First-principles data

formula  space group  functional  volume of the conventional unit cell (hexagonal axes, 30 atoms) [Å³]
gallium lutetium oxide (Ga3LuO6)  No. 146  MACE-MPA-0 (machine-learned potential)  325.2